With r²SCAN with HSE06 band edges, we obtain for F on O's site in SrMgP3O2N5 (space group P21/c) (site 4e at 0.28 0.55 0.45, in the growth that favours it most) a defect formation energy at the valence band maximum (q = 0) of 2.27 eV and a defect formation energy at the valence band maximum (q = -1) of 5.10 eV.
With r²SCAN with HSE06 band edges, we obtain for $\mathrm{Ge_{Zn}}$ in Zn$_{2}$GeSiN$_{4}$ (space group I-4, No. 82) (Wyckoff 2a, (x, y, z) = (0, 0, 0), μ$_{i}$ fixed by the compound's decomposition products) a defect formation energy at the valence band maximum (q = +2) of -2.89 eV and a defect formation energy at the valence band maximum (q = 0) of 4.06 eV.
Calculations on $\mathrm{Li_{Cd}}$ in Mg$_{2}$CdZnS$_{4}$ (space group I-42m, No. 121) (at the chemical potential limit most favorable to the defect) with r²SCAN with HSE06 band edges (remark: further charges may be stable) yield a defect formation energy at the valence band maximum (q = +1) of 1.15 eV, a defect formation energy at the valence band maximum (q = 0) of 1.15 eV and a defect formation energy at the valence band maximum (q = -1) of 2.02 eV.
With r²SCAN with HSE06 band edges, we obtain for Mg on Al's site in InAlO3 (space group P63/mmc) (in the growth that favours it most) (remark: further charges may be stable) a defect formation energy at the valence band maximum (q = +1) of 2.17 eV, a defect formation energy at the valence band maximum (q = 0) of 1.34 eV and a defect formation energy at the valence band maximum (q = -1) of 2.75 eV.
Calculations on $\mathrm{Mg_{Sc}}$ in ScInSe$_{2}$ (space group R3m, No. 160) (at the chemical potential limit most favorable to the defect) with r²SCAN+rVV10 with HSE06 band edges yield a defect formation energy at the valence band maximum (q = 0) of 0.26 eV and a defect formation energy at the valence band maximum (q = -1) of 0.26 eV.
With r²SCAN with HSE06 band edges, we obtain for $\mathrm{H_{i}}$ in Tb$_{3}$ONSe$_{2}$ (space group C2/m, No. 12) (at the chemical potential limit most favorable to the defect) a defect formation energy at the valence band maximum (q = +1) of -0.92 eV and a defect formation energy at the valence band maximum (q = -1) of 3.24 eV.
Calculations on $\mathrm{F_{O}}$ in corundum-type In$_{2}$O$_{3}$ (at the chemical potential limit most favorable to the defect) with r²SCAN with HSE06 band edges (remark: Its formation energy is below zero at every Fermi level, so either the crystal takes up this defect in bulk, or a competing phase that would limit it isn't listed) yield a defect formation energy at the valence band maximum (q = +1) of -2.87 eV and a defect formation energy at the valence band maximum (q = 0) of -0.14 eV.
Calculations on $\mathrm{Mg_{Ga}}$ in Cu$_{2}$GaBS$_{4}$ (space group I-4, No. 82) (at the chemical potential limit most favorable to the defect) with r²SCAN with HSE06 band edges yield a defect formation energy at the valence band maximum (q = 0) of 1.15 eV and a defect formation energy at the valence band maximum (q = -1) of 1.27 eV.
With r²SCAN+rVV10 with HSE06 band edges, we obtain for $\mathrm{O_{Bi}}$ in Ca$_{6}$Bi$_{2}$AsP (space group P2$_{1}$/c, No. 14) (at the chemical potential limit most favorable to the defect) a defect formation energy at the valence band maximum (q = +1) of 1.39 eV, a defect formation energy at the valence band maximum (q = 0) of 2.43 eV and a defect formation energy at the valence band maximum (q = -1) of 3.85 eV.
Calculations on $\mathrm{C_{B}}$ in gamma-B (4g (0.15, 0.23, 0), in the defect's most favourable growth limit) with r²SCAN with HSE06 band edges (remark: further charges may be stable) yield a defect formation energy at the valence band maximum (q = +1) of 0.61 eV and a defect formation energy at the valence band maximum (q = 0) of 2.78 eV.
With r²SCAN+rVV10 with HSE06 band edges, we obtain for Er on Zn's site in CsErZnSe3 (space group Cmcm) (in the growth that favours it most) (remark: further charges may be stable) a defect formation energy at the valence band maximum (q = +1) of -0.04 eV and a defect formation energy at the valence band maximum (q = -1) of 5.47 eV.
Calculations on $\mathrm{H_{i}}$ in Ga$_{2}$Te$_{5}$ (space group Cmc2$_{1}$, No. 36) (at the chemical potential limit most favorable to the defect) with r²SCAN+rVV10 with HSE06 band edges yield a defect formation energy at the valence band maximum (q = +1) of 0.93 eV and a defect formation energy at the valence band maximum (q = -1) of 2.02 eV.
Calculations on $\mathrm{F_{S}}$ in HfSnS$_{3}$ (space group Pnma, No. 62) (growth environment most conducive to this defect, lattice site 4c (0.17, 0.25, 0.49)) with r²SCAN+rVV10 with HSE06 band edges yield a defect formation energy at the valence band maximum (q = +1) of -0.17 eV, a defect formation energy at the valence band maximum (q = 0) of 1.48 eV and a defect formation energy at the valence band maximum (q = -1) of 3.58 eV.
Calculations on $\mathrm{v_{Mg}}$ in MgSnO$_{3}$ (space group R3c, No. 161) (at the chemical potential limit most favorable to the defect) with r²SCAN with HSE06 band edges yield a defect formation energy at the valence band maximum (q = +3) of 2.20 eV, a defect formation energy at the valence band maximum (q = +2) of 2.78 eV, a defect formation energy at the valence band maximum (q = -1) of 6.08 eV and a defect formation energy at the valence band maximum (q = -2) of 8.19 eV.
Calculations on Zr on La's site in La4SiO8 (space group Pnma) (site 4c at 0.01 0.25 0.01, in the growth that favours it most) with r²SCAN with HSE06 band edges yield a defect formation energy at the valence band maximum (q = +1) of -2.93 eV, a defect formation energy at the valence band maximum (q = 0) of 1.75 eV, a defect formation energy at the valence band maximum (q = -1) of 6.60 eV, a defect formation energy at the valence band maximum (q = -2) of 11.82 eV and a defect formation energy at the valence band maximum (q = -3) of 17.28 eV.
With r²SCAN with HSE06 band edges, we obtain for $\mathrm{S_{O}}$ in 2H delafossite AgCoO$_{2}$ (at the chemical potential limit most favorable to the defect) a defect formation energy at the valence band maximum (q = 0) of 3.56 eV.
With r²SCAN with HSE06 band edges, we obtain for $\mathrm{v_{Si}}$ in β-Lu$_{2}$Si$_{2}$O$_{7}$ (at the chemical potential limit most favorable to the defect) a defect formation energy at the valence band maximum (q = -2) of 12.73 eV, a defect formation energy at the valence band maximum (q = -3) of 16.86 eV and a defect formation energy at the valence band maximum (q = -4) of 20.63 eV.
With r²SCAN with HSE06 band edges, we obtain for $\mathrm{F_{O}}$ in Sr$_{2}$MgWO$_{6}$ (space group I4/m, No. 87) (Wyckoff site 8h, x = 0.22, y = 0.29, z = 0, growth conditions giving the lowest defect formation energy) (remark: further charges may be stable) a defect formation energy at the valence band maximum (q = +1) of -2.78 eV and a defect formation energy at the valence band maximum (q = 0) of 0.89 eV.
With r²SCAN with HSE06 band edges, we obtain for $\mathrm{Zn_{Ba}}$ in BaZnAsF (space group P4/nmm, No. 129) (at the chemical potential limit most favorable to the defect) a defect formation energy at the valence band maximum (q = 0) of 2.44 eV, a defect formation energy at the valence band maximum (q = -1) of 3.27 eV and a defect formation energy at the valence band maximum (q = -2) of 4.21 eV.
Calculations on $\mathrm{Al_{Hf}}$ in HfS$_{2}$ (space group Fd-3m, No. 227) (at the chemical potential limit most favorable to the defect) with r²SCAN with HSE06 band edges yield a defect formation energy at the valence band maximum (q = +1) of 1.10 eV and a defect formation energy at the valence band maximum (q = -1) of 1.73 eV.
Calculations on $\mathrm{O_{i}}$ in LaBiO$_{4}$ (space group C2/c, No. 15) (equilibrated with the crystal's decomposition phases) with r²SCAN with HSE06 band edges (remark: further charges may be stable) yield a defect formation energy at the valence band maximum (q = 0) of 1.22 eV, a defect formation energy at the valence band maximum (q = -1) of 3.54 eV and a defect formation energy at the valence band maximum (q = -2) of 6.04 eV.
With r²SCAN with HSE06 band edges, we obtain for $\mathrm{Mn_{Mg}}$ in tilasite (CaMg(AsO$_{4}$)F) (at the chemical potential limit most favorable to the defect) a defect formation energy at the valence band maximum (q = +2) of -4.56 eV, a defect formation energy at the valence band maximum (q = +1) of -2.76 eV and a defect formation energy at the valence band maximum (q = 0) of 0.31 eV.
Calculations on $\mathrm{v_{Si}}$ in Cu$_{2}$MgSiS$_{4}$ (space group I-42m, No. 121) (at the chemical potential limit most favorable to the defect) with r²SCAN with HSE06 band edges yield a defect formation energy at the valence band maximum (q = +1) of 3.77 eV and a defect formation energy at the valence band maximum (q = -4) of 11.52 eV.
With r²SCAN+rVV10 with HSE06 band edges, we obtain for Fe on In's site in In2Se3 (space group Cc) (site 4a at 0.03 0.26 0.5, in the growth that favours it most) a defect formation energy at the valence band maximum (q = +2) of 1.33 eV, a defect formation energy at the valence band maximum (q = +1) of 0.78 eV, a defect formation energy at the valence band maximum (q = 0) of 0.46 eV, a defect formation energy at the valence band maximum (q = -1) of 1.54 eV and a defect formation energy at the valence band maximum (q = -2) of 3.85 eV.